Calculated properties

Formula, Space group, Method, Remark, Result
HgCdSSe, P3m1, Stillinger-Weber (force field), -, volume of the unit cell 211.2 Å³; number of formula units Z 2
Sc6ZnGeN8, P-42m, r2SCAN+D3(BJ), -, unit cell volume 217.0 Å³; number of formula units Z 1; volume per atom 13.56 Å³
Sn7Fe7F34, C2/m, HSE06, not the ground state, volume of the unit cell (Z = 2) 1406 Å³
CsZnAlF6, P312, r2SCAN, -, unit cell volume (9 atoms) 151.8 Å³; volume per atom 16.86 Å³